When ReSeTe (space group P-6m2, No. 187) is calculated with DFT-PBEsol, the total magnetic moment per formula unit is 0.00 μB.
We ran r²SCAN+rVV10 on Ru2VGa intermetallic (space group Fm-3m, No. 225) and found that its total magnetic moment per formula unit is 0.00 μB.
When MnCo4 intermetallic (space group I4/m, No. 87) is calculated with DFT (r2SCAN) (remark: another spin order may be lower), the total magnetic moment per formula unit is 10.71 μB.
When KCuMn2F6 (space group R32) is calculated with DFT (r2SCAN), the total magnetic moment per formula unit is 0.00 μB.
When Zn7Sn8BiAs16 (space group P1) is calculated with HSEsol, the total magnetic moment per formula unit is 0.00 μB.
We ran DFT (r2SCAN) on TaCo2 (space group Fd-3m) and found that its total magnetic moment per formula unit is 2.96 μB.
When MnFeCo2Ni6 intermetallic (space group Pm, No. 6) is calculated with hybrid DFT (HSE06) (remark: doubtful: the cell isn't fully relaxed; another spin order may be lower), the total magnetic moment per formula unit is 16.64 μB.
When vanadium selenide (V2Se3) (space group R-3, No. 148) is calculated with DFT-PBEsol (remark: doubtful: the run may have ended in a false, metastable or unconverged electronic or spin state; another spin order may be lower), the total magnetic moment per formula unit is 0.98 μB.